At the r2SCAN+rVV10 level, melt-quenched amorphous SiZnOx (Si:Zn = 86:14) (remark: a learned potential made the glass) shows a vibrational entropy at 300 K of 1.85 k_B per atom and an energy of zero-point motion of 100 meV atom⁻¹. At the r2SCAN level, CrPdPt₂ [P4/mmm] shows an energy above the convex hull of 24 meV atom⁻¹, a cohesive energy per atom of 5.02 eV per atom, a DOS(E_F) of 1.22 per eV per atom, a bare Sommerfeld coefficient of 11.52 mJ/(mol K²), a theoretical density of 15.35 g cm⁻³ and a formation energy E_f calculated with spin–orbit coupling (SOC) of -0.279 eV per atom. At the PBEsol+DMFT level, a (100)-oriented film of As₂CaCo₄ (≈14-Å-thick layer with the outermost As substituted by P, indices in the ordered crystal's lattice basis) shows an electronic specific-heat coefficient γ of 41.013 mJ/(mol K²). According to r2SCAN, CaO₆Pt₂ [P3̄1m] has an energy above the convex hull of 80 meV atom⁻¹, a cohesive energy per atom of 4.53 eV per atom, a DOS(E_F) of 0.63 per eV per atom, a bare Sommerfeld coefficient of 13.41 mJ/(mol K²), a theoretical density of 7.52 g cm⁻³ and a formation energy E_f calculated with spin–orbit coupling (SOC) of -1.175 eV per atom.